Computed values

| crystal | space group | system | theory | remark | result | experimental value |
|---|---|---|---|---|---|---|
| vertical WSeTe/WSSe heterostructure of monolayers | - | - | r2SCAN+rVV10 with HSE06 band edges | - | conduction band offset (WSeTe relative to WSSe) 0.138 eV | - |
| tetragonal dimolybdenum boride | No. 140 | - | r2SCAN meta-GGA | - | enthalpy of formation -0.33 eV per atom | formation enthalpy = -0.369 eV/atom (tetragonal) |
| orthorhombic Nb-Ru-Sn compound Nb₃Ru₄Sn | No. 51 | - | r2SCAN meta-GGA | - | principal EFG component V_zz at the Sn site -2.79 ×10²¹ V/m²; Sn quadrupolar asymmetry parameter η_Q 0.85 | - |
| rhombohedral Fr₂RaZn₃F₁₂ (francium radium zinc fluoride) | No. 166 | - | r2SCAN meta-GGA | - | electronic density of states N(E_F) with SO coupling 0.24 per eV per atom | - |
| La3CuSiSe7 | P63 | - | r2SCAN+rVV10 | - | r.m.s. amplitude of thermal vibration of Se along the c-axis at T = 298 K 0.095 angstrom; r.m.s. amplitude of thermal vibration of Se transverse to the c-axis at T = 298 K 0.092 angstrom | - |
| tetragonal F2 Mn2 O1 Sr2 Te2 | No. 139 | uniaxial strain ∥ [110]: -1.5%, transverse dimensions constant | DFT (PBEsol) | - | min. optical phonon freq. at Γ (imag. as negative) 65.80 cm⁻¹ | - |
| CsGdHgSe3 | Cmcm | - | revPBE | - | enthalpy of formation -1.19 eV per atom | - |
| tetragonal Zr₄CuP (zirconium copper phosphide) | No. 124 | - | r2SCAN meta-GGA | - | room-temperature resistivity 65.0 uOhm cm | - |
| Ta₂₈.₅₇O₇₁.₄₃ glass | - | W at the Ta position (W(Ta)), averaged over sites | HSE06 hybrid DFT | this method failed its lab check; a learned potential made the glass | trap level E_t − E_v (1+/0) 3.67 eV; trap depth E_c − E_t (1+/0) 1.22 eV; trap level E_t − E_v (0/1−) 4.21 eV; trap depth E_c − E_t (0/1−) 0.68 eV; trap level E_t − E_v (1−/2−) 4.74 eV; trap depth E_c − E_t (1−/2−) 0.14 eV | - |
| Ir4N | Pm-3m | - | MACE-MPA-0 (machine-learned potential) | - | enthalpy of formation 0.72 eV per atom | - |
| tetragonal Zr-W compound Zr₄W | No. 87 | same cell size and shape as Ta₄W | r2SCAN+SOC | - | calculated band gap 0.00 eV | - |
| monoclinic NbWTe₄ (niobium tungsten telluride) | No. 8 | 2D sheet, 1-layer slab | r2SCAN+D3(BJ) | - | workfunction 5.08 eV | - |
| Ga3AlBr6 | Cmc21 | - | r2SCAN + SOC | - | r2SCAN gap with SOC 3.08 eV | - |
| GeSi7 | P-43m | (100) surface, ending in 2 Si over 2 Si and 2 Si, from the bulk band edges | r2SCAN meta-GGA | - | surface IP 4.91 eV | - |
| tetragonal La-Rh-Sn compound La₅Rh₂Sn | No. 140 | - | r2SCAN meta-GGA | - | net magnetic moment μ 0.11 Bohr magnetons per atom | - |
| triclinic C₁₈H₁₇Cl₂NO₅ | No. 1 | - | r2SCAN+rVV10 | - | calculated smallest valence-to-conduction band separation at the same k-point 1.63 eV | - |